DFT results

When an In dopant on a Cd site in Cu2CdGeTeSe3 (Cm) is calculated with HSE06 (remark: further charges may be stable), the ε(0/+1) − E_v is 0.80 eV and the E_c − ε(0/+1) is 0.00 eV.